First-principles data

When a N dopant on an O site (N_O) in orthorhombic cesium hydroxide (Pnma, #62) is calculated with r²SCAN with HSE06 band edges, the zero phonon line (hole capture at charge -1) is 3.46 eV, the relaxation energy (hole capture at charge -1) is 0.85 eV, the mean phonon energy (hole capture at charge -1) is 74 meV, the classical barrier to nonradiative capture (hole capture at charge -1) is 2.00 eV and the emission peak if radiative (hole capture at charge -1) is 2.61 eV.

When N on O's site in Hg2(AsO4)F (C2/c) (site 8f at 0.2 0.34 0.68) is calculated with r²SCAN with HSE06 band edges, the zero phonon line (hole capture at charge -1) is 1.45 eV, the relaxation energy (hole capture at charge -1) is 0.75 eV, the classical barrier to nonradiative capture (hole capture at charge -1) is 0.16 eV and the emission peak if radiative (hole capture at charge -1) is 0.70 eV.

When a vacant Ir site (Va_Ir) in monoclinic Ag1 Ir1 O8 S2 (C2/m, #12) is calculated with r²SCAN with HSE06 band edges (remark: further charges may be stable), the zero phonon line (electron capture at charge -2) is 1.76 eV, the relaxation energy (electron capture at charge -2) is 0.56 eV, the mean phonon energy (electron capture at charge -2) is 103 meV, the lower bound on the Huang Rhys factor (electron capture at charge -2) is 5.5, the classical barrier to nonradiative capture (electron capture at charge -2) is 0.63 eV and the emission peak if radiative (electron capture at charge -2) is 1.19 eV.

We ran r²SCAN with HSE06 band edges on a N dopant on an O site (N_O) in sillenite Bi12TiO20 (Wyckoff 8c, x = 0.19, y = 0.19, z = 0.19) and found that its zero phonon line (electron capture at charge 0) is 2.49 eV, its relaxation energy (electron capture at charge 0) is 1.04 eV, its mean phonon energy (electron capture at charge 0) is 34 meV, its lower bound on the Huang Rhys factor (electron capture at charge 0) is 30.9, its classical barrier to nonradiative capture (electron capture at charge 0) is 0.51 eV and its emission peak if radiative (electron capture at charge 0) is 1.45 eV.

We ran r²SCAN with HSE06 band edges on a vacant S site (Va_S) in monoclinic Mg6 S1 Se5 (C2/m, #12) (remark: further charges may be stable) and found that its zero phonon line (hole capture at charge +1) is 2.10 eV, its relaxation energy (hole capture at charge +1) is 0.81 eV, its mean phonon energy (hole capture at charge +1) is 30 meV, its lower bound on the Huang Rhys factor (hole capture at charge +1) is 27.4, its classical barrier to nonradiative capture (hole capture at charge +1) is 0.52 eV and its emission peak if radiative (hole capture at charge +1) is 1.29 eV.

We ran r²SCAN with HSE06 band edges on a Si dopant on a Sb site (Si_Sb) in monoclinic O6 Sb1 Sr2 Y1 (P21/c, #14) (remark: further charges may be stable) and found that its zero phonon line (electron capture at charge 0) is 4.12 eV, its relaxation energy (electron capture at charge 0) is 1.29 eV, its mean phonon energy (electron capture at charge 0) is 62 meV, its lower bound on the Huang Rhys factor (electron capture at charge 0) is 20.7, its classical barrier to nonradiative capture (electron capture at charge 0) is 1.57 eV and its emission peak if radiative (electron capture at charge 0) is 2.84 eV.

We ran r²SCAN+rVV10 with HSE06 band edges on interstitial Si (Si_i) in tetragonal Cd1 Sb2 Si1 (I-42d, #122) and found that its zero phonon line (electron capture at charge +2) is 0.59 eV, its relaxation energy (electron capture at charge +2) is 0.10 eV, its mean phonon energy (electron capture at charge +2) is 17 meV, its lower bound on the Huang Rhys factor (electron capture at charge +2) is 6.2, its classical barrier to nonradiative capture (electron capture at charge +2) is 0.55 eV and its emission peak if radiative (electron capture at charge +2) is 0.48 eV.

When an Al interstitial defect (Al_i) in rutile titanium dioxide (P42/mnm, #136) is calculated with HSE06, the zero phonon line (hole capture at charge +2) is 3.14 eV, the relaxation energy (hole capture at charge +2) is 0.92 eV, the mean phonon energy (hole capture at charge +2) is 81 meV, the lower bound on the Huang Rhys factor (hole capture at charge +2) is 11.4, the classical barrier to nonradiative capture (hole capture at charge +2) is 1.33 eV and the emission peak if radiative (hole capture at charge +2) is 2.21 eV.

When Al vacancy in Ca3AlN3 (P21/c) is calculated with r²SCAN with HSE06 band edges (remark: further charges may be stable), the zero phonon line (hole capture at charge -1) is 1.91 eV and the relaxation energy (hole capture at charge -1) is 1.31 eV.

We ran r²SCAN with HSE06 band edges on As vacancy in AgAl3As2Se2 (P-4m2) (remark: further charges may be stable) and found that its zero phonon line (electron capture at charge 0) is 1.17 eV, its relaxation energy (electron capture at charge 0) is 1.19 eV, its mean phonon energy (electron capture at charge 0) is 16 meV, its lower bound on the Huang Rhys factor (electron capture at charge 0) is 74.0 and its classical barrier to nonradiative capture (electron capture at charge 0) is 0.00 eV.

When an Al dopant on a Zr site (Al_Zr) in monoclinic Cs1 K1 S3 Zr1 (C2/c, #15) is calculated with r²SCAN+rVV10 with HSE06 band edges, the zero phonon line (electron capture at charge 0) is 1.91 eV, the relaxation energy (electron capture at charge 0) is 1.08 eV, the mean phonon energy (electron capture at charge 0) is 30 meV, the lower bound on the Huang Rhys factor (electron capture at charge 0) is 35.8, the classical barrier to nonradiative capture (electron capture at charge 0) is 0.16 eV and the emission peak if radiative (electron capture at charge 0) is 0.84 eV.

When a B dopant on a C site (B_C) in tetragonal Al2 C1 S1 (I-42d, #122) is calculated with r²SCAN with HSE06 band edges, the zero phonon line (hole capture at charge -1) is 1.63 eV, the relaxation energy (hole capture at charge -1) is 0.44 eV, the mean phonon energy (hole capture at charge -1) is 53 meV, the lower bound on the Huang Rhys factor (hole capture at charge -1) is 8.3, the classical barrier to nonradiative capture (hole capture at charge -1) is 0.80 eV and the emission peak if radiative (hole capture at charge -1) is 1.19 eV.